With r²SCAN+rVV10 shifted to the HSE06 gap, we obtain for CaGeBr in R-3m a refractive index at 589 nm (across c) of 3.72 and a refractive index at 589 nm (along c) of 2.76.
With r²SCAN shifted to the HSE06 gap + spin-orbit coupling, we obtain for Tl4PbI6 in Pbam a refractive index at 589 nm (along a) of 2.99, a refractive index at 589 nm (along b) of 2.99 and a refractive index at 589 nm (along c) of 2.98.
With r²SCAN+U shifted to the HSE06 gap, we obtain for RbFeF4 in P4/mbm a refractive index at 589 nm (across c) of 1.53 and a refractive index at 589 nm (along c) of 1.55.
Calculations on VO2 in Imm2 with r²SCAN+U shifted to the HSE06 gap yield a refractive index at 589 nm (along a) of 2.61, a refractive index at 589 nm (along b) of 4.92 and a refractive index at 589 nm (along c) of 5.14. Experiment gives VO2 (P21/c) a refractive index of 2.51 (at 630 nm).
With r²SCAN+U shifted to the HSE06 gap, we obtain for PbNiTeO6 in P-31c a refractive index at 589 nm (across c) of 2.21 and a refractive index at 589 nm (along c) of 2.12.
Calculations on TlAg2NiF8 in P2/m with r²SCAN+U shifted to the HSE06 gap yield a refractive index at 589 nm (along b) of 1.35, a refractive index at 589 nm (at 39° from a) of 1.80 and a refractive index at 589 nm (at 42° from c) of 2.27.
With r²SCAN+U+rVV10 shifted to the HSE06 gap, we obtain for CsCoAsCl6 in C2 a refractive index at 589 nm (along c) of 1.90, a refractive index at 589 nm (along a) of 1.94 and a refractive index at 589 nm (along b) of 1.95.
Calculations on LiAgPb2Br6 in R3 with r²SCAN shifted to the HSE06 gap + spin-orbit coupling yield a refractive index at 589 nm (across c) of 2.30 and a refractive index at 589 nm (along c) of 2.24.
With r²SCAN shifted to the HSE06 gap + spin-orbit coupling, we obtain for Pb9O4Br10 in P4/n a refractive index at 589 nm (across c) of 2.54 and a refractive index at 589 nm (along c) of 2.44.
With r²SCAN+U shifted to the HSE06 gap, we obtain for TiV7O12 in P1 a refractive index at 589 nm (at 24° from c) of 2.40, a refractive index at 589 nm (nearly perpendicular to the bc plane) of 2.69 and a refractive index at 589 nm (at 31° from b) of 2.71.
Calculations on C12H14N4NiO6 in P-1 with r²SCAN+rVV10 shifted to the HSE06 gap yield a refractive index at 589 nm (at 51° from a) of 1.49, a refractive index at 589 nm (at 19° from c) of 1.85 and a refractive index at 589 nm (at 41° from a) of 1.91.
Calculations on K2Ru(OH)6 in P-1 with r²SCAN shifted to the HSE06 gap yield a refractive index at 589 nm (at 42° from c) of 1.80, a refractive index at 589 nm (at 48° from b) of 1.80 and a refractive index at 589 nm (at 18° from a) of 1.90.
With r²SCAN+rVV10 shifted to the HSE06 gap, we obtain for Ba2GaTiSe5 in Cmc21 a refractive index at 589 nm (along a) of 2.91, a refractive index at 589 nm (along b) of 2.65 and a refractive index at 589 nm (along c) of 2.62.
Calculations on Cs2Tm2HfS6 in C2/m with r²SCAN+rVV10 shifted to the HSE06 gap yield a refractive index at 589 nm (perpendicular to the ab plane) of 2.22, a refractive index at 589 nm (along a) of 2.37 and a refractive index at 589 nm (along b) of 2.38.
Calculations on Ta4S9Br8 in I4mm with r²SCAN+rVV10 shifted to the HSE06 gap yield a refractive index at 589 nm (across c) of 1.90 and a refractive index at 589 nm (along c) of 2.56.
Calculations on FeIBr in P-1 with r²SCAN+U+rVV10 shifted to the HSE06 gap yield a refractive index at 589 nm (at 8° from a) of 1.99, a refractive index at 589 nm (at 23° from c) of 2.05 and a refractive index at 589 nm (nearly perpendicular to the ac plane) of 2.08.
With r²SCAN+rVV10 shifted to the HSE06 gap, we obtain for Na2MgBr4 in Cmmm a refractive index at 589 nm (along a) of 1.74, a refractive index at 589 nm (along b) of 1.74 and a refractive index at 589 nm (along c) of 1.75.
Calculations on C20H36NiS8 in P-1 with r²SCAN+rVV10 shifted to the HSE06 gap yield a refractive index at 589 nm (at 16° from c) of 1.50, a refractive index at 589 nm (at 32° from b) of 1.67 and a refractive index at 589 nm (at 45° from a) of 2.10.
With r²SCAN shifted to the HSE06 gap, we obtain for wurtzite-stannite Cu2ZnGeS4 in Pmn21 a refractive index at 589 nm (along a) of 2.76, a refractive index at 589 nm (along b) of 3.00 and a refractive index at 589 nm (along c) of 3.03. Experiment gives Cu2ZnGeS4 (phase not stated) a refractive index of 2.65 (at 886 nm, at photon energy 1.4 eV).
With r²SCAN shifted to the HSE06 gap + spin-orbit coupling, we obtain for Ag5BiTe4 in Pmmn a refractive index at 589 nm (along a) of 4.74, a refractive index at 589 nm (along b) of 3.84 and a refractive index at 589 nm (along c) of 4.12.
With r²SCAN+rVV10 shifted to the HSE06 gap, we obtain for Ba5Bi3O in I4/mcm a refractive index at 589 nm (across c) of 3.67 and a refractive index at 589 nm (along c) of 3.99.
Calculations on CaRuVO6 in P-31c with r²SCAN shifted to the HSE06 gap yield a refractive index at 589 nm (across c) of 2.95 and a refractive index at 589 nm (along c) of 2.38.
With r²SCAN+rVV10 shifted to the HSE06 gap, we obtain for GeVTe6 in C2/m a refractive index at 589 nm (at 9° from c) of 3.98, a refractive index at 589 nm (along b) of 3.95 and a refractive index at 589 nm (nearly perpendicular to the bc plane) of 3.95.
Calculations on YZnCl5 in C2/c with r²SCAN+rVV10 shifted to the HSE06 gap yield a refractive index at 589 nm (at 12° from a) of 1.77, a refractive index at 589 nm (along b) of 1.81 and a refractive index at 589 nm (at 10° from c) of 1.81.